## C3HfTa2 (P-3m1, #164)
PET-OMat-S (machine-learned potential) results
unit cell volume: 69.66 Å³
number of atoms in the cell: 6

## Al6AsBi2Ti15 (Fmmm, #69)
PET-MAD-S 1.6 (machine-learned potential) results
unit cell volume: 1630 Å³
number of atoms in the cell: 96